Calculated properties

According to r²SCAN+U, MgFeTi₄O₁₀ (magnesium iron titanium oxide) (Amm2) has a net moment per formula unit of 0.00 μB.

At the DFT (r2SCAN) level, LiHfOsSb (lithium hafnium osmium antimonide) (F-43m) shows a magnetic moment per formula unit of 0.00 μB.

At the r²SCAN+rVV10 level, WMo2O7 (P21) (remark: the magnetic order is undecided) shows a net moment of 0.02 μB/formula unit.

At the HSEsol level, Cs₂RbI₃ (cesium rubidium iodide) (C2/m) shows a total magnetic moment per formula unit of 0.00 μB.

According to r²SCAN+rVV10, Na₃TaO₄ (sodium tantalum oxide) (C2/c) has a net magnetic moment of 0.00 μB per formula unit.

According to DFT (r2SCAN), HfNiSn half-Heusler has a magnetic moment per formula unit of 0.00 μB.

According to DFT-PBE, KCuZnSe2 (I-4m2) has a magnetic moment of 0.00 μB/formula unit.

At the DFT (LDA) level, WNiB₂ (tungsten nickel boride) (Pnma) shows a total magnetic moment of 0.00 μB per formula unit.

According to DFT (r2SCAN), U₃Si (uranium silicide) (P6₃/mmc) has a net magnetic moment per f.u. of 0.00 μB.

According to DFT (r2SCAN), LaIrO₄ (lanthanum iridium oxide) (P2₁/c) has a magnetic moment of 0.00 μB per formula unit.

According to DFT (r2SCAN), Y₆IrIn₂ intermetallic (Amm2) has a total magnetic moment of 2.21 μB per formula unit.

At the DFT (r2SCAN) level, Sc₈FeRu₃Cd₄ intermetallic (Pm-3m) shows a total magnetic moment of 0.00 μB per formula unit.

At the DFT (r2SCAN) level, Yb₂CCl₂ (P-3m1) shows a total magnetic moment of 0.00 μB per formula unit.

At the DFT (r2SCAN) level, Y₃Co₆Sn₅ intermetallic (Immm) shows a magnetic moment per formula unit of 0.00 μB.

At the DFT-PBEsol level, Mn₂IrO₄ (manganese iridium oxide) (Cmmm) (remark: another spin order may be lower) shows a magnetic moment of 8.79 μB/formula unit.

At the r²SCAN+rVV10 level, AuCl (I41/amd) shows a magnetic moment of 0.00 μB per formula unit.

According to PBEsol+U, HMnOI (Cmc2₁) has a magnetic moment of 0.00 μB/formula unit.

At the r²SCAN+U level, Cr2(PO4)3 (P21/c) shows a total magnetic moment of 3.00 μB per formula unit.

At the r²SCAN+rVV10 level, CsScF₄ (cesium scandium fluoride) (P4/mmm) shows a magnetic moment of 0.00 μB per formula unit.

According to r²SCAN+D4, ScSbS₃ (R3m) has a total spin moment of 0.00 μB/formula unit.

At the vdW-DF level, Fe₅Ir intermetallic (Cmmm) shows a magnetic moment per formula unit of 13.01 μB.

At the DFT (r2SCAN) level, CeNiGe (Pnma) shows a total spin moment per formula unit of 0.00 μB.

According to hybrid DFT (HSE06), Li₂SrSiO₄ (P3₁21) has a total spin moment of 0.00 μB per formula unit.

At the DFT (r2SCAN) level, PuCo₂Si₂ (plutonium cobalt silicide) (I4/mmm) shows a net magnetic moment of 0.00 μB per formula unit.

According to DFT (LDA), Ba₂HfVS₆ (barium hafnium vanadium sulfide) (P-3m1) has a net magnetic moment of 0.04 μB per formula unit.

According to r²SCAN+rVV10, Na4Ag2Se (I-42d) has a magnetic moment of 0.00 μB per formula unit.

At the DFT-PBEsol level, Co₇Sn₃ intermetallic (C2/m) (remark: another spin order may be lower) shows a net magnetic moment of 5.72 μB/formula unit.

At the r²SCAN+rVV10 level, LiCuTe₂ (lithium copper telluride) (Pmm2) shows a magnetic moment per formula unit of 0.00 μB.

At the DFT (r2SCAN) level, Si₈O₁₇ (Pmm2) shows a total magnetic moment of 0.00 μB per formula unit.

According to r²SCAN+U, Ni₁₃Rh₂O₁₆ (nickel rhodium oxide) (R-3m) has a net moment of 2.00 μB/formula unit.

At the PBEsol0 level, La₂CrMoO₈ (lanthanum chromium molybdenum oxide) (C2) (remark: another spin order may be lower) shows a magnetic moment of 2.00 μB per formula unit.

According to r²SCAN+U, MgMn₂O₄ (magnesium manganese oxide) (P1) has a total spin moment of 5.50 μB per formula unit.